RuBaAs (P4/nmm, No. 129) by HSEsol -> unit cell volume (6 atoms) 167.8 Å³
Ga2InP2Sb (Cm, No. 8) by HSE06 hybrid DFT -> volume of the conventional unit cell 296.3 Å³, number of atoms in the cell 12
Al8In3YSb12 (P1, No. 1) by HSEsol -> unit cell volume (24 atoms) 740.6 Å³, volume per atom 30.86 Å³
Ir2EuAs2 (P3221, No. 154) by PBE+U -> volume of the conventional unit cell 315.3 Å³, number of formula units Z 3, volume per atom 21.02 Å³